Calculated properties

trigonal S<sub>2</sub>Se<sub>2</sub>SnZr (P-3m1) by PBE+D3(BJ) -> unit-cell volume 139.7 Å³, number of atoms in the cell 6
triclinic Ca<sub>2</sub>FeNpO<sub>6</sub> (P-1) by r2SCAN+U -> unit cell volume (10 atoms) 130.8 Å³
rhombohedral Ba<sub>2</sub>BiInO<sub>6</sub> (R-3) by HSE -> unit cell volume (hexagonal axes, 30 atoms) 449.7 Å³
ThOs2Si2 (I4/mmm) by r²SCAN -> volume of the conventional unit cell 174.2 Å³, number of atoms in the cell 10, volume per atom 17.42 Å³
cubic CdIn<sub>4</sub>MgS<sub>8</sub> (F-43m) by GGA-PBE -> volume of the unit cell 1315 Å³, number of formula units Z 4, volume per atom 23.48 Å³
AgTlSnClF5 (P1) by GGA-PBEsol -> conventional cell volume 184.6 Å³, number of atoms in the cell 9
Y2Bi (I4/mmm) by r2SCAN+rVV10 -> unit-cell volume (Z = 4) 352.1 Å³
romarchite (OSn) by r2SCAN+rVV10 -> conventional cell volume (4 atoms) 68.63 Å³